According to r2SCAN meta-GGA, the (101) surface of Zn3Tb in Pnma, #62 (outermost layer Zn, subsurface Tb) has a Δz of surface Zn (positive away from the slab center) of -0.20 angstrom.

At the r2SCAN meta-GGA level, the (20-1) surface of La4N2Se2S in C2/m, #12 (outermost layer half a plane of S, subsurface La) shows a Δz of surface S (positive away from the slab center) of -0.05 angstrom.